Computed values

r2SCAN+rVV10 run on amorphous Al84Hf16 oxide (remark: a learned potential made the glass) finished: mass per unit volume = 4.44 g/cc
DFT (r2SCAN) run on AlGaSe₃ (No. 9) finished: theoretical density = 4.367 g/cc, average nearest-neighbor distance ⟨d_NN⟩ = 2.369 Å, length of lattice vector a = 11.81 Å, lattice constant b = 6.778 Å, c-axis length = 7.388 Å, β (conventional cell) = 120.9 degrees
r2SCAN+rVV10 run on NaPrSnSe3 (C2) finished: theoretical density = 5.25 g/cc, decomposition energy (negative if stable) = 26 meV per atom
DFT (r2SCAN) run on Ga₅AuMg₆ (No. 65) finished: theoretical density = 5.21 g/cc
vdW-DF-cx run on Nb₃Te₂ (No. 139) finished: theoretical density = 8.08 g/cc, decomposition energy (negative if stable) = -2 meV per atom, electronic DOS g(E_F) = 0.52 per eV per atom
r2SCAN+rVV10 run on NpY₂O₆ (No. 71) finished: theoretical density = 7.63 g/cc, decomposition energy (negative if stable) = -19 meV per atom, cohesive energy E_c = 7.02 eV per atom
DFT (r2SCAN) run on Ga₃InNi₄La₂ (No. 115) finished: theoretical density = 7.68 g/cc
DFT (r2SCAN) run on Ni₉Ti₂Zr (No. 166) finished: theoretical density = 8.34 g/cc, decomposition energy (negative if stable) = 21 meV per atom, cohesive energy E_c = 5.18 eV per atom, electronic DOS g(E_F) = 0.23 per eV per atom
DFT (r2SCAN) run on NbTaB₄ (No. 191), 1:1 superlattice finished: theoretical density = 9.566 g/cc, average nearest-neighbor distance ⟨d_NN⟩ = 2.004 Å, length of lattice vector a = 3.095 Å, c-axis length = 6.633 Å, average distance between Ta and its 12 nearest neighbours = 2.429 Å, average distance between Nb and its 12 nearest neighbours = 2.447 Å
DFT (r2SCAN) run on Mo₂BaO₅ (No. 10) finished: theoretical density = 6.91 g/cc, decomposition energy (negative if stable) = 35 meV per atom, cohesive energy E_c = 5.87 eV per atom, electronic DOS g(E_F) = 0.20 per eV per atom
r2SCAN+rVV10 run on a-As₂₁Ge₁₅Se₁₅Te₄₉ (remark: a learned potential made the glass) finished: mass per unit volume = 5.14 g/cc
DFT (r2SCAN) run on Bi₂AgSbO₆ (No. 146) (remark: elastically unstable) finished: theoretical density = 8.40 g/cc
DFT (r2SCAN) run on Pa₃Ba₅O₁₂ (No. 14) finished: theoretical density = 7.21 g/cc, decomposition energy (negative if stable) = 11 meV per atom, cohesive energy E_c = 6.66 eV per atom, electronic DOS g(E_F) = 0.71 per eV per atom
DFT (r2SCAN) run on PdTa₅ (No. 12) finished: theoretical density = 16.00 g/cc, average nearest-neighbor distance ⟨d_NN⟩ = 2.817 Å, length of lattice vector a = 10.34 Å, lattice constant b = 3.350 Å, c-axis length = 6.397 Å, β (conventional cell) = 108.7 degrees
DFT (r2SCAN) run on ScAg₃O₃ (No. 2) finished: theoretical density = 6.77 g/cc, decomposition energy (negative if stable) = 23 meV per atom, cohesive energy E_c = 4.49 eV per atom
DFT (r2SCAN) run on Sr₂SiO₃Cl₂ (No. 87) finished: theoretical density = 3.58 g/cc, decomposition energy (negative if stable) = -15 meV per atom, cohesive energy E_c = 5.55 eV per atom
DFT (r2SCAN) run on GaAl₃S₂Se₄ (No. 8) finished: theoretical density = 3.212 g/cc, length of lattice vector a = 13.23 Å, lattice constant b = 6.980 Å, c-axis length = 6.997 Å, β (conventional cell) = 121.9 degrees, average distance between Ga and its 4 nearest neighbours = 2.398 Å
DFT (r2SCAN) run on Ga₃Fe₃Mn₂ (No. 8) finished: theoretical density = 7.69 g/cc, decomposition energy (negative if stable) = 72 meV per atom, cohesive energy E_c = 3.73 eV per atom, electronic DOS g(E_F) = 0.52 per eV per atom
DFT (r2SCAN) run on In₂ZnAu (No. 194) finished: theoretical density = 9.137 g/cc, average nearest-neighbor distance ⟨d_NN⟩ = 2.807 Å, length of lattice vector a = 4.416 Å, average of the 11 shortest interatomic distances from the Au site = 3.020 Å
r2SCAN+rVV10 run on alpha-Hg (R-3m), no spin finished: theoretical density = 13.37 g/cc, cohesive energy E_c = 0.74 eV per atom, electronic DOS g(E_F) = 0.293 per eV per atom [expt.: Hg (solid, R-3m): density = 14.193 g/cm³ (234.35 K), cohesive energy = 68 kJ/mol]
r2SCAN+rVV10 run on Zn₃Sb₂P₄ (No. 166) finished: theoretical density = 4.48 g/cc, decomposition energy (negative if stable) = 207 meV per atom, cohesive energy E_c = 2.78 eV per atom, electronic DOS g(E_F) = 0.22 per eV per atom
DFT (r2SCAN) run on WIn₄O₅ (No. 14) finished: theoretical density = 7.26 g/cc, decomposition energy (negative if stable) = 44 meV per atom, cohesive energy E_c = 4.69 eV per atom, electronic DOS g(E_F) = 0.11 per eV per atom
r2SCAN+rVV10 run on a-Sb₀.₄Te₀.₄As₀.₂ (remark: a learned potential made the glass) finished: mass per unit volume = 5.83 g/cc
DFT (r2SCAN) run on SrGeSF (No. 166) finished: theoretical density = 3.90 g/cc, decomposition energy (negative if stable) = 73 meV per atom, cohesive energy E_c = 4.61 eV per atom